DFT results

Crystal & Space group & Theory & N$_{v}$*K* for holes (HSE06) & m$_{h}$* in the lightest direction (HSE06) [mₑ] & Maximum effective mass of holes over all directions with the HSE06 hybrid functional [mₑ] & Smallest HSE06 direct gap between the top two valence bands near the band edge [eV] & Assured hole complexity factor calculated with the HSE06 hybrid functional & Assured hole density-of-states effective mass (HSE06) [mₑ] \\
\hline
tetragonal AgAlSiSe$_{4}$ & I$\bar{4}$ & HSE06 hybrid DFT & 3.2 & 1.39 & 1.98 & 0.02 & 3.2 & 3.38 \\